Calculated properties

Within r2SCAN+rVV10, La1 Li3 Te3 (R-3) is found to have a constant-volume heat capacity at 50 K of 63.0 J/(mol K), a constant-volume heat capacity at 100 K of 108.5 J/(mol K), a constant-volume heat capacity at 200 K of 149.1 J/(mol K), a constant-volume heat capacity at 298 K of 161.7 J/(mol K), a constant-volume heat capacity at 600 K of 171.5 J/(mol K) and a constant-volume heat capacity at 1000 K of 173.6 J/(mol K).
Within r2SCAN+U, trirutile CoTa2O6 is found to have a constant-volume heat capacity at 50 K of 27.0 J/(mol K), a constant-volume heat capacity at 100 K of 70.2 J/(mol K), a constant-volume heat capacity at 200 K of 135.9 J/(mol K), a constant-volume heat capacity at 298 K of 171.0 J/(mol K), a constant-volume heat capacity at 600 K of 207.0 J/(mol K) and a constant-volume heat capacity at 1000 K of 217.8 J/(mol K).